Computed values

Tl2BaF4 in No. 139; r2SCAN+rVV10; conventional cell volume (Z = 2): 285.9 Å³
Sc5Mg2 in No. 139; DFT (r2SCAN); unit cell volume (14 atoms): 341.9 Å³; volume per atom: 24.42 Å³
MgHfZn2 in Fm-3m; BEEF-vdW; conventional cell volume (Z = 4): 284.2 Å³
LaFeRhSi2 in No. 129; DFT (r2SCAN); conventional cell volume (Z = 2): 173.7 Å³
Mg3Sc2GeS4 in No. 8; HSEsol; unit cell volume: 365.8 Å³; number of formula units Z: 2; volume per atom: 18.29 Å³
rock-salt TiN in No. 225; DFT (PBEsol); volume of the conventional unit cell: 74.82 Å³; number of atoms in the cell: 8
PaB4 in P4/mbm; DFT (r2SCAN); unit cell volume: 201.8 Å³; number of atoms in the cell: 20; volume per atom: 10.09 Å³
MgGa2Ge2O8 in No. 14; DFT (r2SCAN); unit cell volume: 285.5 Å³; number of atoms in the cell: 26
BaCa2SrTaNbO9 in No. 156; AM05; cell volume V (15 atoms): 234.1 Å³
cubic ZnTe; DFT (PBEsol); volume of the conventional unit cell: 223.5 Å³; number of formula units Z: 4
Cu2ICl in No. 115; WC; cell volume: 90.28 Å³; number of formula units Z: 1; volume per atom: 22.57 Å³
Nb2Cu in P4/nmm; MS-PBEl; volume of the unit cell (Z = 2): 95.50 Å³; volume per atom: 15.92 Å³
In2AlAs3 in No. 156; DFT (PBE); cell volume V: 166.4 Å³; number of atoms in the cell: 6
Ag2CdPbTe4 in No. 121; SevenNet-l3i5 (machine-learned potential); volume of the conventional unit cell: 582.2 Å³; number of formula units Z: 2; volume per atom: 36.39 Å³
TaMnZn in Ama2; PET-OMat-S (machine-learned potential); unit cell volume (Z = 8): 337.6 Å³
LaPd3B in No. 221; DFT (PBEsol); cell volume (Z = 1): 82.20 Å³